Simulation summary

HSE06+BSE predicts that Li₅AsO₅ in C2/m has a lowest direct exciton binding energy of 1.293 eV and a refractive index at 589 nm including excitonic effects of 1.873.
r2SCAN+D3(BJ)-ATM predicts that a barium dopant on a calcium site in PbCl2-type CaF₂ (1 out of 8) has a substitution energy E_sub of 0.81 eV.
r2SCAN shifted to the HSE06 gap predicts that LiBaLuS₃ in Cmcm has a refractive index along the a axis at 589 nm of 2.40, a b-axis refractive index at 589 nm of 2.33 and a RI at 589 nm (along c) of 2.35.
r2SCAN gives Ca₄In₃Si in Pmm2 a bulk modulus of 39 GPa.